formula & symmetry & theory & spectral width of the hyperbolic regime [eV] & absorptive part ε$_2$ of the interband dielectric function averaged from 800 to 2500 nm \\
\hline
tetragonal SrMgAg$_2$Al & I-4m2 & DFT-r2SCAN & 0.00 & 37 \\
tetragonal BaCa$_3$Pd & I4mm & r2SCAN+rVV10 & 0.00 & 32 \\
monoclinic Zr$_2$Pd$_4$Zn$_3$ & C2/m & DFT-r2SCAN & 0.00 & 38 \\
orthorhombic Ca$_7$Pt$_2$Au$_2$ & Imm2 & DFT-r2SCAN & 0.00 & 32 \\
Sr2Rh4GaSn3 & P-4m2 & DFT-r2SCAN & 0.00 & 42 \\
Sr2MgPt4Sb3 & P-4m2 & DFT-r2SCAN & 0.00 & 20 \\
Ba4Au3In & Pmm2 & DFT-r2SCAN & 0.00 & 27 \\
TaW4Mo5 & P4/mmm & DFT-r2SCAN & 0.00 & 33 \\
tetragonal La$_2$NiRhBi$_4$ & P-4m2 & r2SCAN+rVV10 & 0.00 & 36 \\
orthorhombic Sr$_2$Ir$_5$Si$_4$ & Fmmm & DFT-r2SCAN & 0.00 & 23 \\
hexagonal K$_3$Po$_2$S & P-62m & r2SCAN+rVV10 & 2.35 & 0.14 \\
Ti6RhP2 & P-62m & DFT-r2SCAN & 0.00 & 42 \\
monoclinic La$_8$Zn$_2$Si & C2/m & DFT-r2SCAN & 0.00 & 55 \\
orthorhombic Ta$_2$Nb$_3$B$_6$ & Cmmm & DFT-r2SCAN & 0.00 & 37 \\
orthorhombic ScMg$_2$Sn$_2$ & Cmcm & DFT-r2SCAN & 0.00 & 48 \\
tetragonal Ca$_4$Pd$_3$Pt & P4/mmm & DFT-r2SCAN & 0.00 & 45 \\
tetragonal Ca$_2$Pd$_4$AuSn$_3$ & P-4m2 & DFT-r2SCAN & 0.00 & 36 \\
Pt7InP2 & I4/mmm & DFT-r2SCAN & 0.00 & 35 \\
tetragonal Ba$_2$AgAu$_4$Ga$_3$ & P-4m2 & DFT-r2SCAN & 0.00 & 34 \\
Ni6SnGe & P-6m2 & DFT-r2SCAN & 0.00 & 43 \\
tetragonal Sr$_2$MgRh$_4$Sn$_3$ & P-4m2 & DFT-r2SCAN & 0.00 & 37 \\
Ta4NbRu & P4/mmm & DFT-r2SCAN & 0.00 & 45 \\
tetragonal NiSn$_4$ & P4/mmm & DFT-r2SCAN & 0.00 & 47 \\
tetragonal La$_5$PtAg$_4$ & P4/mmm & DFT-r2SCAN & 0.00 & 23 \\
tetragonal SrMg$_6$Cu$_2$ & P4/mmm & DFT-r2SCAN & 0.00 & 38 \\
Sr2PtIn & Amm2 & DFT-r2SCAN & 0.00 & 27 \\
orthorhombic Sc$_4$Ni$_3$Si & Pmm2 & DFT-r2SCAN & 0.00 & 36 \\
Ta3Nb4In & P4/mmm & DFT-r2SCAN & 0.00 & 49 \\
Sr3Zn11 & Immm & DFT-r2SCAN & 0.00 & 56 \\
tetragonal Ti$_9$In$_2$Ga & P4/mmm & DFT-r2SCAN & 0.00 & 28 \\
monoclinic La$_6$P$_2$NS$_3$ & C2/m & r2SCAN+rVV10 & 0.00 & 8.0 \\
hexagonal MgIn$_2$Ga$_6$ & P6/mmm & DFT-r2SCAN & 0.00 & 77 \\